Calculated properties

ordered In0.8Al0.2Sb in #119 by LDA => lowest optical phonon at the zone centre (negative if imaginary) 35.56 cm⁻¹
KFeF6 in #166 by B3LYP => lowest optical phonon at the zone centre (negative if imaginary) 13.62 cm⁻¹
chalcopyrite CuBS2, ε_[001] = +3%, uniaxial by PBEsol => lowest optical phonon at the zone centre (negative if imaginary) 104.7 cm⁻¹, mean lattice thermal conductivity at 300 K 13.53 W/(m K), lattice thermal conductivity across the c axis at 300 K 12.99 W/(m K), lattice thermal conductivity along the c axis at 300 K 14.61 W/(m K), mean lattice thermal conductivity at 300 K with a single isotope of each element 13.72 W/(m K)
Mo2TiC3 in #139 by PBEsol => lowest optical phonon at the zone centre (negative if imaginary) 141.9 cm⁻¹
ordered Sc0.125Ga0.75Al0.125N in #111 by r2SCAN => lowest optical phonon at the zone centre (negative if imaginary) 141.5 cm⁻¹, mean lattice thermal conductivity at 300 K 75.37 W/(m K), lattice thermal conductivity across the c axis at 300 K 78.05 W/(m K), lattice thermal conductivity along the c axis at 300 K 70.01 W/(m K), mean lattice thermal conductivity at 300 K with a single isotope of each element 80.07 W/(m K)
MgPtRhIn in #216 by HSE06 => lowest optical phonon at the zone centre (negative if imaginary) 124.4 cm⁻¹
LiCa4Al3N6 in #229 by r2SCAN => lowest optical phonon at the zone centre (negative if imaginary) -134.2 cm⁻¹
UBi2O6 in #164, biaxially strained by +2% in the (0001) plane by r2SCAN => lowest optical phonon at the zone centre (negative if imaginary) 60.25 cm⁻¹, mean electronic relative permittivity 7.025, long-wavelength refractive index (mean over directions) 2.651, birefringence (extraordinary less ordinary index) -0.069
LaPtSn2Si in #107 by PBEsol => lowest optical phonon at the zone centre (negative if imaginary) 69.50 cm⁻¹
hexagonal Ga2S3 in P61, +2% biaxial strain in the (0001) plane by r2SCAN => lowest optical phonon at the zone centre (negative if imaginary) 45.18 cm⁻¹, mean electronic relative permittivity 5.341, long-wavelength refractive index (mean over directions) 2.311, birefringence (extraordinary less ordinary index) 0.019 [experimental value: unstrained Ga2S3 (β, monoclinic, Cc): size of the birefringence = 0.0239 (single crystal); unstrained Ga2S3 (γ, F-43m): electronic permittivity = 5.8 (298 K, infrared reflectivity)]
TiTa5C6 in P-3m1 by PET-OMat-S (machine-learned potential) => lowest optical phonon at the zone centre (negative if imaginary) 70.41 cm⁻¹
PdSn2 in #225, ε_[001] = +1.5%, uniaxial by PBEsol => lowest optical phonon at the zone centre (negative if imaginary) 123.5 cm⁻¹
pyrochlore cadmium pyrotantalate by r2SCAN+D3(BJ)-ATM => lowest optical phonon at the zone centre (negative if imaginary) 43.32 cm⁻¹, mean electronic relative permittivity 5.148, long-wavelength refractive index (mean over directions) 2.269, birefringence (extraordinary less ordinary index) 0.000
LaYRu2Ge2Si4 in #38 by PBEsol => lowest optical phonon at the zone centre (negative if imaginary) 93.34 cm⁻¹
LiTa3O8 in #14 by r2SCAN => lowest optical phonon at the zone centre (negative if imaginary) 48.78 cm⁻¹, mean electronic relative permittivity 4.692, long-wavelength refractive index (mean over directions) 2.166
ZrNbSe4 in #10 by HSE06+D3(BJ) => lowest optical phonon at the zone centre (negative if imaginary) 102.8 cm⁻¹
HfNi2Cu in #139 by PBEsol => lowest optical phonon at the zone centre (negative if imaginary) 136.4 cm⁻¹
HfZrCSb in #187 by PBEsol => lowest optical phonon at the zone centre (negative if imaginary) 66.67 cm⁻¹, resistivity from phonons at 300 K (in the basal plane) 18.17 μΩ cm, resistivity from phonons at 300 K (along c) 34.74 μΩ cm, electron-phonon coupling constant λ 0.484, electrons' mean free path at 300 K 6.080 nm
Sc2Pb in #194 by r2SCAN => lowest optical phonon at the zone centre (negative if imaginary) 61.13 cm⁻¹
Ag2AuTlTiO4 in #111 by HSE06 => lowest optical phonon at the zone centre (negative if imaginary) -109.4 cm⁻¹
TiAs in P-6m2, -3% biaxial strain in the (0001) plane, other dimensions held by r2SCAN => lowest optical phonon at the zone centre (negative if imaginary) 274.4 cm⁻¹
Y3PS2 in #71 by PBEsol => lowest optical phonon at the zone centre (negative if imaginary) 115.3 cm⁻¹
fluorite-type cobalt disilicide by LDA => lowest optical phonon at the zone centre (negative if imaginary) 344.6 cm⁻¹
W3Te4 in #176, ε_[1-100] = +3%, uniaxial by PET-OMat-S (machine-learned potential) => lowest optical phonon at the zone centre (negative if imaginary) 42.13 cm⁻¹
tantalum monoxide in #166 by rev-vdW-DF2 => lowest optical phonon at the zone centre (negative if imaginary) 166.3 cm⁻¹
K2YBiS4 in #10 by HISS+SOC => lowest optical phonon at the zone centre (negative if imaginary) -27.45 cm⁻¹
ordered Cs0.5K0.5NaTe in #99, under biaxial strain of +2.4% in the (110) plane, other dimensions fixed by HSE06 => lowest optical phonon at the zone centre (negative if imaginary) 44.39 cm⁻¹
copper(III) fluoride in #182 by GAM => lowest optical phonon at the zone centre (negative if imaginary) 149.6 cm⁻¹
VInO2 in R-3m by MACE-MPA-0 (machine-learned potential) => lowest optical phonon at the zone centre (negative if imaginary) 51.33 cm⁻¹
Ta6AlGaP in #174 by MACE-MPA-0 (machine-learned potential) => lowest optical phonon at the zone centre (negative if imaginary) 50.52 cm⁻¹
LaRuIrGa2 in #119 by PET-OMat-S (machine-learned potential) => lowest optical phonon at the zone centre (negative if imaginary) 86.36 cm⁻¹
Tl2Ga2AlN5 in #160 by PBEsol => lowest optical phonon at the zone centre (negative if imaginary) 38.15 cm⁻¹